Calculated properties

## MnSe₂O₅ in C2/c, #15
r2SCAN+U results
isochoric molar heat capacity at 50 K: 37.6 J/(mol K)
isochoric molar heat capacity at 100 K: 80.8 J/(mol K)
isochoric molar heat capacity at 200 K: 129.6 J/(mol K)
isochoric molar heat capacity at 298 K: 155.2 J/(mol K)
isochoric molar heat capacity at 600 K: 184.8 J/(mol K)
isochoric molar heat capacity at 1000 K: 193.6 J/(mol K)

## KNaSmNbO5 in P4/nmm
r2SCAN results
isochoric molar heat capacity at 50 K: 37.8 J/(mol K)
isochoric molar heat capacity at 100 K: 90.0 J/(mol K)
isochoric molar heat capacity at 200 K: 151.2 J/(mol K)
isochoric molar heat capacity at 298 K: 180.9 J/(mol K)
isochoric molar heat capacity at 600 K: 210.6 J/(mol K)
isochoric molar heat capacity at 1000 K: 219.6 J/(mol K)

## KMnC₃N₃ in P2₁/c, #14
r2SCAN results
isochoric molar heat capacity at 50 K: 37.6 J/(mol K)
isochoric molar heat capacity at 100 K: 76.0 J/(mol K)
isochoric molar heat capacity at 200 K: 122.4 J/(mol K)
isochoric molar heat capacity at 298 K: 145.6 J/(mol K)
isochoric molar heat capacity at 600 K: 170.4 J/(mol K)
isochoric molar heat capacity at 1000 K: 184.0 J/(mol K)

## C₁₄H₁₀O₆U in C2/m, #12
r2SCAN+rVV10 results
isochoric molar heat capacity at 50 K: 74 J/(mol K)
isochoric molar heat capacity at 100 K: 143 J/(mol K)
isochoric molar heat capacity at 200 K: 236 J/(mol K)
isochoric molar heat capacity at 298 K: 316 J/(mol K)
isochoric molar heat capacity at 600 K: 505 J/(mol K)
isochoric molar heat capacity at 1000 K: 623 J/(mol K)

## FeAgS₂ in I4̄2d, #122
r2SCAN results
isochoric molar heat capacity at 50 K: 32.4 J/(mol K)
isochoric molar heat capacity at 100 K: 57.6 J/(mol K)
isochoric molar heat capacity at 200 K: 82.8 J/(mol K)
isochoric molar heat capacity at 298 K: 91.2 J/(mol K)
isochoric molar heat capacity at 600 K: 97.6 J/(mol K)
isochoric molar heat capacity at 1000 K: 98.8 J/(mol K)

## MnTe₆O₁₃ in R3̄, #148
r2SCAN+U results
isochoric molar heat capacity at 50 K: 88 J/(mol K)
isochoric molar heat capacity at 100 K: 196 J/(mol K)
isochoric molar heat capacity at 200 K: 328 J/(mol K)
isochoric molar heat capacity at 298 K: 396 J/(mol K)
isochoric molar heat capacity at 600 K: 466 J/(mol K)
isochoric molar heat capacity at 1000 K: 486 J/(mol K)

## Ba2Te3 in P-1
r2SCAN+rVV10 results
isochoric molar heat capacity at 50 K: 81.0 J/(mol K)
isochoric molar heat capacity at 100 K: 110.5 J/(mol K)
isochoric molar heat capacity at 200 K: 121.0 J/(mol K)
isochoric molar heat capacity at 298 K: 123.0 J/(mol K)
isochoric molar heat capacity at 600 K: 124.5 J/(mol K)
isochoric molar heat capacity at 1000 K: 124.5 J/(mol K)

## VTaTiO₆ in P4₂nm, #102
r2SCAN+U results
isochoric molar heat capacity at 50 K: 20.7 J/(mol K)
isochoric molar heat capacity at 100 K: 61.2 J/(mol K)
isochoric molar heat capacity at 200 K: 131.4 J/(mol K)
isochoric molar heat capacity at 298 K: 169.2 J/(mol K)
isochoric molar heat capacity at 600 K: 207.0 J/(mol K)
isochoric molar heat capacity at 1000 K: 217.8 J/(mol K)

## Ba2(CO3)F2 in Pbcn
r2SCAN results
isochoric molar heat capacity at 50 K: 43.2 J/(mol K)
isochoric molar heat capacity at 100 K: 95.2 J/(mol K)
isochoric molar heat capacity at 200 K: 135.2 J/(mol K)
isochoric molar heat capacity at 298 K: 152.0 J/(mol K)
isochoric molar heat capacity at 600 K: 178.4 J/(mol K)
isochoric molar heat capacity at 1000 K: 190.4 J/(mol K)

## MgSb2O4 in P42/mbc
r2SCAN results
isochoric molar heat capacity at 50 K: 28.0 J/(mol K)
isochoric molar heat capacity at 100 K: 60.9 J/(mol K)
isochoric molar heat capacity at 200 K: 109.2 J/(mol K)
isochoric molar heat capacity at 298 K: 135.8 J/(mol K)
isochoric molar heat capacity at 600 K: 162.4 J/(mol K)
isochoric molar heat capacity at 1000 K: 170.1 J/(mol K)

## iron pyrite (FeS₂)
r2SCAN results
isochoric molar heat capacity at 50 K: 2.7 J/(mol K)
isochoric molar heat capacity at 100 K: 18.3 J/(mol K)
isochoric molar heat capacity at 200 K: 48.0 J/(mol K)
isochoric molar heat capacity at 298 K: 60.6 J/(mol K)
isochoric molar heat capacity at 600 K: 70.8 J/(mol K)
isochoric molar heat capacity at 1000 K: 73.5 J/(mol K)
expt.: heat capacity = 62.2 J/(mol K) (pyrite, 298.15 K)

## Bi₃CuZr₅ in P6₃/mcm, #193
r2SCAN results
isochoric molar heat capacity at 50 K: 83.7 J/(mol K)
isochoric molar heat capacity at 100 K: 164.7 J/(mol K)
isochoric molar heat capacity at 200 K: 206.1 J/(mol K)
isochoric molar heat capacity at 298 K: 216.0 J/(mol K)
isochoric molar heat capacity at 600 K: 222.3 J/(mol K)
isochoric molar heat capacity at 1000 K: 224.1 J/(mol K)

## V₃Ba₂O₉ in P2₁, #4
r2SCAN+U results
isochoric molar heat capacity at 50 K: 62 J/(mol K)
isochoric molar heat capacity at 100 K: 132 J/(mol K)
isochoric molar heat capacity at 200 K: 217 J/(mol K)
isochoric molar heat capacity at 298 K: 263 J/(mol K)
isochoric molar heat capacity at 600 K: 319 J/(mol K)
isochoric molar heat capacity at 1000 K: 337 J/(mol K)

## Ga₂MgBa₂As₄ in C2/m, #12
r2SCAN+rVV10 results
isochoric molar heat capacity at 50 K: 91.8 J/(mol K)
isochoric molar heat capacity at 100 K: 162.9 J/(mol K)
isochoric molar heat capacity at 200 K: 205.2 J/(mol K)
isochoric molar heat capacity at 298 K: 215.1 J/(mol K)
isochoric molar heat capacity at 600 K: 222.3 J/(mol K)
isochoric molar heat capacity at 1000 K: 223.2 J/(mol K)

## RhNiAsO₆ in P3̄1c, #163
r2SCAN+U results
isochoric molar heat capacity at 50 K: 14.4 J/(mol K)
isochoric molar heat capacity at 100 K: 53.1 J/(mol K)
isochoric molar heat capacity at 200 K: 120.6 J/(mol K)
isochoric molar heat capacity at 298 K: 161.1 J/(mol K)
isochoric molar heat capacity at 600 K: 205.2 J/(mol K)
isochoric molar heat capacity at 1000 K: 216.9 J/(mol K)

## UNa₅O₆ in C2/m, #12
r2SCAN results
isochoric molar heat capacity at 50 K: 40 J/(mol K)
isochoric molar heat capacity at 100 K: 119 J/(mol K)
isochoric molar heat capacity at 200 K: 217 J/(mol K)
isochoric molar heat capacity at 298 K: 256 J/(mol K)
isochoric molar heat capacity at 600 K: 287 J/(mol K)
isochoric molar heat capacity at 1000 K: 295 J/(mol K)

## MgAg₅SbO₆ in P3̄1c, #163
r2SCAN results
isochoric molar heat capacity at 50 K: 77 J/(mol K)
isochoric molar heat capacity at 100 K: 142 J/(mol K)
isochoric molar heat capacity at 200 K: 228 J/(mol K)
isochoric molar heat capacity at 298 K: 269 J/(mol K)
isochoric molar heat capacity at 600 K: 308 J/(mol K)
isochoric molar heat capacity at 1000 K: 318 J/(mol K)

## anatase HfO₂ in I4₁/amd, #141
r2SCAN results
isochoric molar heat capacity at 50 K: 9.6 J/(mol K)
isochoric molar heat capacity at 100 K: 25.2 J/(mol K)
isochoric molar heat capacity at 200 K: 45.9 J/(mol K)
isochoric molar heat capacity at 298 K: 57.0 J/(mol K)
isochoric molar heat capacity at 600 K: 69.3 J/(mol K)
isochoric molar heat capacity at 1000 K: 72.6 J/(mol K)
expt.: HfO2 (phase not stated): heat capacity = 60.25 J/(mol K) (298.15 K)

## Bi₂Ni₄Hf₃Sb₂ in I4̄2m, #121
r2SCAN results
isochoric molar heat capacity at 50 K: 85 J/(mol K)
isochoric molar heat capacity at 100 K: 184 J/(mol K)
isochoric molar heat capacity at 200 K: 245 J/(mol K)
isochoric molar heat capacity at 298 K: 261 J/(mol K)
isochoric molar heat capacity at 600 K: 271 J/(mol K)
isochoric molar heat capacity at 1000 K: 273 J/(mol K)

## TaMnFeSn in F-43m
r2SCAN results
isochoric molar heat capacity at 50 K: 25.2 J/(mol K)
isochoric molar heat capacity at 100 K: 62.4 J/(mol K)
isochoric molar heat capacity at 200 K: 87.6 J/(mol K)
isochoric molar heat capacity at 298 K: 94.0 J/(mol K)
isochoric molar heat capacity at 600 K: 98.4 J/(mol K)
isochoric molar heat capacity at 1000 K: 99.2 J/(mol K)

## MgBi₂O₄ in C2/m, #12
r2SCAN results
isochoric molar heat capacity at 50 K: 33.6 J/(mol K)
isochoric molar heat capacity at 100 K: 67.9 J/(mol K)
isochoric molar heat capacity at 200 K: 119.7 J/(mol K)
isochoric molar heat capacity at 298 K: 144.2 J/(mol K)
isochoric molar heat capacity at 600 K: 165.9 J/(mol K)
isochoric molar heat capacity at 1000 K: 171.5 J/(mol K)

## PdLaGe₂ in Cmcm, #63
r2SCAN results
isochoric molar heat capacity at 50 K: 40.0 J/(mol K)
isochoric molar heat capacity at 100 K: 73.6 J/(mol K)
isochoric molar heat capacity at 200 K: 91.6 J/(mol K)
isochoric molar heat capacity at 298 K: 96.0 J/(mol K)
isochoric molar heat capacity at 600 K: 98.8 J/(mol K)
isochoric molar heat capacity at 1000 K: 99.6 J/(mol K)

## quadruple perovskite Al₄Mn₃YO₁₂
r2SCAN+U results
isochoric molar heat capacity at 50 K: 26 J/(mol K)
isochoric molar heat capacity at 100 K: 98 J/(mol K)
isochoric molar heat capacity at 200 K: 250 J/(mol K)
isochoric molar heat capacity at 298 K: 346 J/(mol K)
isochoric molar heat capacity at 600 K: 450 J/(mol K)
isochoric molar heat capacity at 1000 K: 480 J/(mol K)

## Au₂SeS in Cm, #8
r2SCAN+rVV10 results
isochoric molar heat capacity at 50 K: 39.6 J/(mol K)
isochoric molar heat capacity at 100 K: 64.0 J/(mol K)
isochoric molar heat capacity at 200 K: 86.4 J/(mol K)
isochoric molar heat capacity at 298 K: 93.2 J/(mol K)
isochoric molar heat capacity at 600 K: 98.0 J/(mol K)
isochoric molar heat capacity at 1000 K: 99.2 J/(mol K)